Computed values

Task: estimate the Stillinger-Weber (force field) result for ordered Cd₀.₈Zn₀.₂S₀.₆Se₀.₄ (space group Imm2).
Answer: unit cell volume (20 atoms) 496.3 Å³

Q: What does r2SCAN+rVV10 give for Ag₃(BF₄)Te (space group P2₁3)?
A: The unit cell volume is 584.6 Å³ and the number of atoms in the cell is 36.

Task: estimate the revTPSS result for HfTi₂C₃ (space group P-3m1).
Answer: unit cell volume 65.22 Å³, number of formula units Z 1 and volume per atom 10.87 Å³

Q: What does PBE+U give for Gd₂Co₉C₆ (space group P6/mmm)?
A: The unit cell volume is 179.5 Å³, the number of atoms in the cell is 17 and the volume per atom is 10.56 Å³.

Q: What does r2SCAN+rVV10 give for K₂GeSe₃ (space group C2/m)?
A: The unit cell volume is 744.7 Å³ and the number of atoms in the cell is 24.

Q: What does RPBE give for HfAg (space group P4/nmm)?
A: The unit cell volume (4 atoms) is 81.24 Å³.

Task: estimate the DFT-PBE result for LuFeTe₃ (space group Pm-3m).
Answer: unit cell volume 136.3 Å³, number of formula units Z 1 and volume per atom 27.27 Å³

Q: What does DFT-r2SCAN give for ScMg2Al20 (space group Amm2)?
A: The unit cell volume is 1564 Å³ and the number of formula units Z is 4.

Task: estimate the DFT-r2SCAN result for TlSb(AsO₄)₂ (space group P-3).
Answer: unit cell volume 188.6 Å³, number of atoms in the cell 12 and volume per atom 15.72 Å³

Task: estimate the r2SCAN+rVV10 result for LiBO2 (space group P21/c).
Answer: unit cell volume 143.0 Å³, number of atoms in the cell 16 and volume per atom 8.940 Å³

Q: What does r2SCAN+rVV10 give for KNa₂CeCl₈ (space group P2/m)?
A: The unit cell volume (Z = 1) is 342.1 Å³ and the volume per atom is 28.51 Å³.

Task: estimate the DFT-r2SCAN result for IrCu₅Al₆ (space group Immm).
Answer: unit cell volume (24 atoms) 312.0 Å³ and volume per atom 13.00 Å³

Task: estimate the vdW-DF-cx result for weissbergite (TlSbS₂) (space group P-1).
Answer: unit cell volume (Z = 4) 415.2 Å³

Q: What does DFT-HSE06 give for MoGa2Al (space group I4/mmm)?
A: The unit cell volume is 118.2 Å³ and the number of formula units Z is 2.

Q: What does r2SCAN+rVV10 give for Na₈Ni₃Ga₄ (space group P-3m1)?
A: The unit cell volume is 828.9 Å³ and the number of formula units Z is 2.

Q: What does DFT-PBEsol give for CaAgCd (space group Pnma)?
A: The unit cell volume (Z = 4) is 280.3 Å³ and the volume per atom is 23.36 Å³.